Calculated properties

Calculations on NaMnTiF6 in P42nm with r2SCAN yield an E_f of -3.3 eV/atom.

Calculations on AsMn₂NaS in P3m1, #156 with r2SCAN yield an E_f of -0.8 eV/atom.

Calculations on AgTiS2 in P-3m1 with PBEsol yield an E_f of -0.9 eV/atom.

With PBE, we obtain for ZrV2H2 in I-4 an E_f of -0.3 eV/atom.

With PBEsol, we obtain for C₃Ta₂V in P3̄m1, #164 an E_f of -0.6 eV/atom.

Calculations on Co₂GeMg₄O₈ in I4/mmm, #139 with HSE06 yield an E_f of -2.3 eV/atom.

Calculations on Au₂Be₂Sr in I4/mmm, #139 with r2SCAN yield an E_f of -0.4 eV/atom.

With PBEsol, we obtain for LaAgSb2 in P4/nmm an E_f of -0.8 eV/atom.